Q: What does r2SCAN meta-GGA give for NbBe3 (R-3m)?
A: The number of electrons in occupied 4d states per Nb atom is 4.0 and the normalized first moment of the occupied Nb 4d projected density of states about EF is -1.82 eV.

Q: What does r2SCAN meta-GGA give for triclinic YMn2S4 (P-1)?
A: The number of electrons in occupied 4d states per Y atom is 1.8, the number of electrons in occupied 3d states per Mn atom is 5.3, the normalized first moment of the occupied Mn 3d projected density of states about the VBM is -2.76 eV, the number of electrons in occupied 3p states per S atom is 4.9 and the normalized first moment of the occupied S 3p projected density of states about the VBM is -2.44 eV.

Task: estimate the r2SCAN+rVV10 result for monoclinic La6Ge2NS (P21/c).
Answer: number of electrons in occupied 5d states per La atom 1.9, normalized first moment of the occupied La 5d projected density of states about EF -1.95 eV, number of electrons in occupied 4f states per La atom 0.2, normalized first moment of the occupied La 4f projected density of states about EF -1.75 eV, number of electrons in occupied 4s states per Ge atom 1.4 and normalized first moment of the occupied Ge 4s projected density of states about EF -7.86 eV

Q: What does r2SCAN meta-GGA give for cubic Ag7Sb (Fm-3m)?
A: The number of electrons in occupied 4d states per Ag atom is 9.9, the normalized first moment of the occupied Ag 4d projected density of states about EF is -4.94 eV, the number of electrons in occupied 5s states per Sb atom is 1.8, the normalized first moment of the occupied Sb 5s projected density of states about EF is -9.65 eV, the number of electrons in occupied 5p states per Sb atom is 3.8 and the normalized first moment of the occupied Sb 5p projected density of states about EF is -3.98 eV.